Simulation summary

r2SCAN meta-GGA gives La2CrC2 (P42/mnm) a net magnetization of 0.18 μB/atom.
r2SCAN+rVV10 shifted to the HSE06 gap gives C22H18N4O2S2 (P-1) a long-wavelength refractive index of 1.90, an optical dielectric constant of 3.59, a refractive index n (λ = 589 nm) of 1.98, a Δn (long-wavelength limit) of 0.438, a birefringence Δn at 589 nm of 0.533 and a νd of 11.